First-principles data

We ran DFT (r2SCAN) on monoclinic Zn3As2O8 (P21/c) (at 300 K) and found that its lattice thermal conductivity is 1.2 W/(m K), its isotopically pure lattice thermal conductivity is 1.2 W/(m K), its lattice thermal conductivity in 100 nm grains is 1.1 W/(m K), its lattice thermal diffusivity is 0.52 mm²/s, its isochoric heat capacity is 2.34 MJ/(m³ K) and its heat capacity weighted anharmonic linewidth percent of frequency is 5.5. When YAlIrO6 (P-31c) (at 300 K) is calculated with DFT (r2SCAN), the lattice thermal conductivity (a) is 9.5 W/(m K), the lattice thermal conductivity (b) is 9.5 W/(m K) and the lattice thermal conductivity (c) is 7.3 W/(m K). When SrCoOSe (P63mc) (at 600 K) is calculated with DFT (r2SCAN), the lattice thermal conductivity (a) is 4.2 W/(m K), the lattice thermal conductivity (b) is 4.2 W/(m K) and the lattice thermal conductivity (c) is 2.0 W/(m K). We ran r²SCAN+rVV10 on Ba3CaSe4 (Cmmm) (at 600 K) and found that its lattice thermal conductivity (a) is 1.7 W/(m K), its lattice thermal conductivity (b) is 1.6 W/(m K) and its lattice thermal conductivity (c) is 1.8 W/(m K). We ran r²SCAN+U on monoclinic V2TiO6 (Cm) (at 300 K) and found that its lattice thermal conductivity (a) is 6.6 W/(m K), its lattice thermal conductivity (b) is 11 W/(m K) and its lattice thermal conductivity (c) is 9.3 W/(m K). We ran DFT (r2SCAN) on trigonal Ir2EuP2 (P3221) (at 300 K) and found that its lattice thermal conductivity is 5.5 W/(m K), its isotopically pure lattice thermal conductivity is 5.6 W/(m K), its lattice thermal conductivity in 100 nm grains is 3.3 W/(m K), its lattice thermal diffusivity is 2.7 mm²/s, its isochoric heat capacity is 2.03 MJ/(m³ K) and its heat capacity weighted anharmonic linewidth percent of frequency is 0.59. When tetragonal PrKTe4 (P4/nbm) (at 300 K) is calculated with r²SCAN+rVV10, the lattice thermal conductivity (a) is 1.7 W/(m K), the lattice thermal conductivity (b) is 1.7 W/(m K) and the lattice thermal conductivity (c) is 0.62 W/(m K). When BaY2Ge3O10 (P21/m) (at 600 K) is calculated with DFT (r2SCAN), the lattice thermal conductivity is 1.8 W/(m K), the isotopically pure lattice thermal conductivity is 1.8 W/(m K), the lattice thermal conductivity in 100 nm grains is 1.6 W/(m K), the lattice thermal diffusivity is 0.67 mm²/s, the isochoric heat capacity is 2.60 MJ/(m³ K) and the heat capacity weighted anharmonic linewidth percent of frequency is 4.7. We ran DFT (r2SCAN) on monoclinic Be2MgSe3 (Cc) (at 600 K) and found that its lattice thermal conductivity (a) is 8.9 W/(m K), its lattice thermal conductivity (b) is 8.5 W/(m K) and its lattice thermal conductivity (c) is 8.7 W/(m K). We ran DFT (r2SCAN) on orthorhombic Ga4CaBaO8 (Imm2) (at 300 K) and found that its lattice thermal conductivity is 2.7 W/(m K), its isotopically pure lattice thermal conductivity is 2.7 W/(m K), its lattice thermal conductivity in 100 nm grains is 2.1 W/(m K), its lattice thermal diffusivity is 1.2 mm²/s, its isochoric heat capacity is 2.29 MJ/(m³ K) and its heat capacity weighted anharmonic linewidth percent of frequency is 2.5. When NiCrTiS4 (Imma) (at 600 K) is calculated with DFT (r2SCAN) (remark: metallic, and in good metals electrons carry most of the heat; the lattice part leaves out scattering by electrons, so may be too high), the lattice thermal conductivity (a) is 3.0 W/(m K), the lattice thermal conductivity (b) is 3.8 W/(m K) and the lattice thermal conductivity (c) is 2.7 W/(m K). We ran r²SCAN+rVV10 on chalcopyrite MgGeSb2 (at 600 K) and found that its lattice thermal conductivity (a) is 3.4 W/(m K), its lattice thermal conductivity (b) is 3.4 W/(m K) and its lattice thermal conductivity (c) is 3.4 W/(m K).